DFT results

At the r2SCAN meta-GGA level, orthorhombic perovskite PrRhO3 (evaluated at temperature T = 300 K) shows a frequency below which heat is carried in 100 nm grains (50%) of 88 cm-1 and a frequency below which heat is carried in 100 nm grains (90%) of 227 cm-1.

At the r2SCAN with HSE06 band edges level, N on O's site in CuBO2 (I-42d) shows a unpaired electrons (charge 0) of 1 and a unpaired electrons (charge -1) of 0.00.

According to r2SCAN meta-GGA, the (013) surface of TiW3 (Immm) has a surface energy of 3.44 J/m2.

At the r2SCAN meta-GGA level, BaIrIn4 (Pmma) shows a net moment of 0.00 μB/atom.

According to optPBE-vdW, Zr4S2Se5Te (P3m1) has a calculated band gap of 0.00 eV.

According to DFT (PBEsol), BaCo2Ga2 (I4/mmm) has an energy of formation of -0.13 eV/atom.

At the r2SCAN meta-GGA level, KBiCd2F8 (Pmmm) shows an electron mass (along a) of 0.64 m_e, an electron mass (along c) of 0.74 m_e and an electron mass (along b) of 2.1 m_e.

At the r2SCAN+rVV10 level, amorphous Al65Ti19La16 oxide (remark: a learned potential made the glass) shows a density of 3.98 g/cm³.

According to r2SCAN meta-GGA, Ba2Ga2Ge (C2/m) has an electrons per atom (filled shells, Ba 5p) of 6.0, a band centre from the Fermi level (filled shells, Ba 5p) of -13.98 eV, an electrons per atom (filled shells, Ga 4s) of 1.4, a band centre from the Fermi level (filled shells, Ga 4s) of -6.08 eV, an electrons per atom (filled shells, Ga 4p) of 2.6 and a band centre from the Fermi level (filled shells, Ga 4p) of -2.08 eV.

According to r2SCAN+rVV10, La2MgSnTe6 (Pmm2) has an energy of formation of -1.22 eV/atom.

According to r2SCAN+rVV10, Ba2RhGa (R3m) has a permittivity at 633 nm (ε1) of -0.68 and a permittivity at 633 nm (ε2) of 11.

According to r2SCAN with HSE06 band edges, the a-HfO2/crystalline AgTi interface, with 2 interfacial O atoms per nm² (remark: a learned potential made the glass; doubtful) has a hole barrier of 4.179 eV.

According to r2SCAN+rVV10, BaSn2S5 (Pccn) (evaluated at temperature T = 300 K) has a cubic forces at classical thermal displacements percent of harmonic of 18, a four phonon percent of heat carrying phonons scattering of 7 and a tunnelling percent of conductivity of 11.

According to MACE-MPA-0 (machine-learned potential), Mn2SnPb3 (Fmm2) has an energy of formation of 0.17 eV/atom.

According to PET-MAD-S 1.6+D3(BJ) (machine-learned potential), AtCl3 (Cmc21) (remark: doubtful: it relaxed to a cell whose proportions differ from the given one's by over 8%; without LO-TO splitting) has a top optical phonon of 304 cm-1.

According to HSE06 + SOC, n-type carriers in CaTiGeO5 (C2/c) has a highest power factor over relaxation time (with a coefficient of at least 100 microvolt per K, 300 K) of 5.3 ×10¹⁰ W/(m K² s).

According to r2SCAN meta-GGA, Pu2F5 (Ibam) has a states at Fermi level with spin-orbit coupling of 1.24 per eV per atom.

According to r2SCAN+U+rVV10, CdMnBr4 (P2/m) has an energy above hull of 3 meV/atom and a density of 4.84 g/cm³.

At the r2SCAN meta-GGA level, B in place of Si at the interface of TaSi2(10-10) on Si(001) (0.56×10¹⁴ per cm²) (remark: a nearly equal site gives another shift; the contact is strongly strained; the reference site may not be converged; an idealized interface; this method failed its lab check) shows a segregation energy (from the interior of Si) of -0.62 eV and a segregation energy (from the interior of TaSi2) of -0.81 eV.

At the r2SCAN+rVV10 level, the MAX-phase Ti2AlN(0001)/rhombohedral Bi2Se3(0001) interface shows a shortest distance across of 2.46 Å and an interface dipole of 0.08 eV.

According to r2SCAN meta-GGA, BiCmS3 (Pnma) has an electrons per atom (filled shells, Bi 6s) of 1.9, a band centre from the valence band top (filled shells, Bi 6s) of -10.09 eV, an electrons per atom (filled shells, Bi 6p) of 2.1, an electrons per atom (filled shells, Cm 6d) of 1.9, an electrons per atom (filled shells, Cm 5f) of 7.1 and a band centre from the valence band top (filled shells, Cm 5f) of -2.35 eV.

According to r2SCAN shifted to the HSE06 gap, K2ReF6 (P42/mnm) has a refractive index at 589 nm (across c) of 1.44 and a refractive index at 589 nm (along c) of 1.45.

At the r2SCAN meta-GGA level, MgFeGa4 (Pmma) shows a resistivity times mean free path along worst axis of 52.5 ×10⁻¹⁶ Ω m².

According to r2SCAN meta-GGA, KMg6(P3O10)(P2O7)2 (P21/m) has an energy of formation of -2.74 eV/atom.